## Y6Mn2In (Immm)
DFT (r2SCAN) results
largest spin magnetic moment in an atom-centered sphere: 3.64 Bohr magnetons

## Na2CuGaO4 (P2/m)
r²SCAN+U results
ρ_calc: 4.99 g/cm^3
E_compound − E_competing phases: 28 meV/atom

## non-crystalline Bi15.8Ge1.8Te18.3O64
r²SCAN+rVV10 results
remark: a learned potential made the glass
Cahill-Watson-Pohl minimum thermal conductivity at T = 300 K: 0.49 W/m-K
Cahill–Pohl κ_min(T → ∞): 0.51 W/m-K
P-wave velocity VP: 2.84 km s⁻¹
shear sound velocity: 1.55 km s⁻¹

## SrCrP2O7 (P21/c)
r²SCAN+U results
shear modulus of elasticity: 37.3 GPa
Young's modulus E: 94.6 GPa
Poisson's ratio: 0.27
ρ_calc: 3.68 g/cm^3
K: 66.7 GPa
A^U: 0.85

## Ni4PtSe8 (C2/m)
DFT (r2SCAN) results
bulk resistivity times mean free path along the axis where the product is largest: 24.0 ×10⁻¹⁶ Ω m²

## Y6In5Sn (Immm)
DFT (r2SCAN) results
E_f: -0.6 eV per atom

## YAlCO (R-3m), neutral Al-on-Y antisite (next to 6 O), pure-element reservoirs, 32-atom supercell
DFT (r2SCAN) results
formation energy E_f: 2.7 eV

## TlMnScS3 (Cmcm)
DFT (r2SCAN) results
nearest-neighbour Mn–S distance: 2.33 angstrom
nearest-neighbour Sc–S distance: 2.61 angstrom
nearest-neighbour Tl–S distance: 3.22 angstrom

## Ba2NiGe3 (Fmmm)
DFT (r2SCAN) results
n(Ge 4p) per atom summed over filled states: 3.3
germanium 4p band centre (filled states only, Fermi level at zero): -2.35 eV

## CsRbCaCl4 (I4mm), (001) plane strained biaxially by -1.2%
DFT (r2SCAN) results
unit-cell parameter a: 5.289 angstrom
c: 17.04 angstrom
ρ_calc: 2.788 g/cm^3
average nearest-neighbor distance ⟨dNN⟩: 2.871 angstrom
smallest first-neighbour distance of rubidium: 3.342 angstrom
maximum distance from Rb to its first-shell neighbors: 3.750 angstrom

## CsNbO(P2O7) (P21/c)
DFT (r2SCAN) results
Nb NQCC (absolute value): 53.0 MHz
maximum niobium nuclear quadrupole resonance (NQR) frequency: 8.82 MHz

## YZnB5O10 (P21/c)
DFT (r2SCAN) results
effective mass mn* for electrons 8° away from the c axis: 0.63 m₀
electron mass parallel to the b-axis: 0.74 m₀
mn* at 8° to the bc-plane normal: 0.86 m₀

## CrCdInF6 (P312), keeping the MoCdInF6 lattice
LAK results
total magnetic moment per atom: 0.3 μB/atom

## Co5Pd (P4/mmm), biaxially strained by +3% in the (110) plane, cell otherwise fixed
DFT (PBEsol) results
DOS within ~0.2 eV of EF: 1.196 states/eV per atom
spin polarization near the Fermi level: -74.46 %
largest single-site spin moment (m_max): 1.769 Bohr magnetons
average in-plane normal stress (+ tensile, − compressive): 12.56 GPa

## Ca3IrIn (Fmmm)
DFT (r2SCAN) results
E_f: -0.4 eV per atom

## LaNiCuGa (R3m)
DFT (r2SCAN) results
mean Bader atomic volume of lanthanum: 23.8 Å3
mean Bader atomic volume of nickel: 16.6 Å3
mean Bader atomic volume of copper: 16.8 Å3
mean Bader atomic volume of gallium: 18.5 Å3

## Cd2Fe2O7 (Fd-3m)
hybrid DFT (HSE06) results
theoretical lowest direct bandgap: 0.87 eV

## MoSeS (P-6m2), substitutional Nb impurity at the Mo site, under growth conditions most conducive to the defect, on the 1a site at (0, 0, 0)
r²SCAN+rVV10 with HSE06 band edges results
remark: further charges may be stable
formation energy with the Fermi level at midgap: -0.35 eV

## TiV2Al2 (P4/mbm)
DFT (r2SCAN) results
V/N: 15 Å^3/atom

## FeTi3Te6 (R-3)
r²SCAN + spin-orbit coupling results
Fe orbital moment for magnetization along the c axis: 0.113 Bohr magnetons

## SrS3 (P-421m)
DFT (r2SCAN) results
remark: signs depend on the cell's orientation
r41: 0.89 pm/V
r63: 0.79 pm/V

## ScNb5C6 (C2/m)
DFT (r2SCAN) results
V/N: 11 Å^3/atom

## TaN(10-10) (P-6m2)/ZnGeAs2(100) interface
r²SCAN+rVV10 results
remark: this method failed a lab check: work of separation
work per unit area to separate the interface into two free surfaces: 0.68 J/m²

## Ba4CuAuAs2 (P4/mmm), (1,1) superlattice
hybrid DFT (HSE06) results
V/N: 32 Å^3/atom